{"formula": "Na₂O₄S", "sg": "I4̄, tetragonal", "xc": "DFT (r2SCAN)", "density [g/cm³]": 2.38, "energy above competing phases [meV/atom]": 85, "cohesive energy [eV/atom]": 4.24, "experiment": "Na2O4S (Fddd): cohesive energy = 2877.2 kJ/mol, or 4.26 eV per atom (enthalpy of atomisation at 298.15 K); Na2O4S (thenardite, Fddd): density = 2.66 g/cm³ (from specific gravity)"}